crystal	method	interfacial energy per unit area (γ_int) [J m-2]
Tm on β-Ga2O3(-201)	DFT-r2SCAN	-5.91
Ni3Sb contact to aluminum antimonide (001)	DFT-r2SCAN	0.47
WIr3 contact to 4H-SiC (0001)	DFT-r2SCAN	0.95
VPt3 contact to β-Ga2O3 (010)	DFT-r2SCAN	1.31
lutetium contact to Ga2AsP (001)	DFT-r2SCAN	-3.75
TaNi3 contact to SiGe (110)	DFT-r2SCAN	0.18
vanadium dihydride contact to 6H-SiC (0001)	DFT-r2SCAN	0.81
ScRe2 contact to aluminum nitride (0001)	DFT-r2SCAN	1.77
titanium monosulfide contact to β-Ga2O3 (-201)	DFT-r2SCAN	-1.74
indium contact to aluminum phosphide (110)	DFT-r2SCAN	0.53
AuSn contact to silicon (111)	DFT-r2SCAN	0.63
lithium contact to gallium phosphide (001)	DFT-r2SCAN	-2.53
vanadium monoboride contact to F-terminated diamond (001)	DFT-r2SCAN	-0.80
titanium nitride contact to zinc sulfide (110)	DFT-r2SCAN	1.52
C49-TiSi2 on CdSe(000-1)	DFT-r2SCAN	0.0812
platinum monogermanide contact to gallium antimonide (110)	DFT-r2SCAN	0.48